DFT results

AgCuPt [P3m1] by SevenNet-l3i5 (machine-learned potential) => unit-cell volume (3 atoms) 45.75 Å³, volume per atom 15.25 Å³
CoHf₃Sb₂Zr₃ [P-62m] by PET-OMat-S (machine-learned potential) => unit-cell volume 189.5 Å³, number of atoms in the cell 9
Mg5Pd2Pt [Pbam] by r²SCAN => unit-cell volume 270.6 Å³, number of formula units Z 2
CuNaNb₂S₄ [R-3m] by r²SCAN => unit-cell volume (hexagonal axes, Z = 3) 430.3 Å³
Cd3SSe2 [I-4m2] by PET-OMat-S (machine-learned potential) => unit-cell volume (12 atoms) 343.2 Å³
F₅K₂Mn [C2/c] by r2SCAN+U+rVV10 => unit-cell volume 507.8 Å³, number of atoms in the cell 32
Au₄Ho [I4/m] by GGA-PBE => unit-cell volume (10 atoms) 193.6 Å³
BeZn2SSe2 [Imm2] by GGA-PBEsol => unit-cell volume 233.4 Å³, number of atoms in the cell 12, volume per atom 19.45 Å³
α-Na₃PS₄ by r²SCAN => unit-cell volume (Z = 2) 341.1 Å³
F₄Sn [I-43m] by PET-OMAD-S+D3(BJ) (machine-learned potential) => unit-cell volume 131.9 Å³, number of atoms in the cell 10
GaAl5As6 [Pmm2] by DFT-LDA => unit-cell volume (12 atoms) 267.7 Å³, volume per atom 22.31 Å³
PbPtF6 [R-3m] by GGA-PBE => unit-cell volume (hexagonal axes) 345.6 Å³, number of atoms in the cell 24
Hf₂Mg₂Mn [I4/mmm] by r²SCAN => unit-cell volume 196.8 Å³, number of atoms in the cell 10
La3ZnN3 [P4/mmm] by vdW-DF => unit-cell volume (Z = 1) 134.8 Å³
FeNi₄Pt₄Ru [P4mm] by PET-OMat-S (machine-learned potential) => unit-cell volume 132.2 Å³, number of formula units Z 1, volume per atom 13.22 Å³
AgAu₂Ge₂Ni₃ [Amm2] by GGA-PBEsol => unit-cell volume 229.0 Å³, number of formula units Z 2
Cd₃GaSb₃ [C222₁] by r2SCAN+rVV10 => unit-cell volume 820.4 Å³, number of atoms in the cell 28, volume per atom 29.30 Å³
BOF [P21/c] by r2SCAN+D4 => unit-cell volume 112.6 Å³, number of formula units Z 4
AgLa₂PbSi₂ [Imm2] by MACE-MPA-0 (machine-learned potential) => unit-cell volume 305.5 Å³, number of formula units Z 2
KAcO2 [P63/mmc] by r²SCAN => unit-cell volume (8 atoms) 162.6 Å³
CsS₂SnTe [P1] by r2SCAN+SOC => unit-cell volume (10 atoms) 372.4 Å³
Ge₂Si₃ [C2/m] by r²SCAN => unit-cell volume 422.0 Å³, number of formula units Z 4
Ag₂Y [I4/mmm] by r²SCAN => unit-cell volume (6 atoms) 127.4 Å³
HfSeTe₃ [Ama2] by GGA-PBEsol => unit-cell volume (Z = 4) 570.0 Å³
AgHf₂ [I4/mmm] by LAK => unit-cell volume (Z = 2) 129.0 Å³
NbO₄Sc [P-1] by r²SCAN => unit-cell volume (Z = 4) 355.0 Å³
O₈SiSn₆ [F-43m] by GGA-PBEsol => unit-cell volume (60 atoms) 1090 Å³
GaNi₅Zn₄ [P4/m] by r²SCAN => unit-cell volume (Z = 1) 116.4 Å³
CCr₂P₂ [R-3m] by HSE06+D3(BJ) => unit-cell volume (hexagonal axes, Z = 3) 152.7 Å³, volume per atom 10.18 Å³
Bi₅S₇ [C2/m] by r2SCAN+rVV10 => unit-cell volume 616.6 Å³, number of atoms in the cell 24
GeScTe₃ [R-3] by r2SCANh => unit-cell volume (hexagonal axes, Z = 6) 974.1 Å³
Th7In9 [I4/mmm] by GGA-PBE => unit-cell volume 909.8 Å³, number of atoms in the cell 32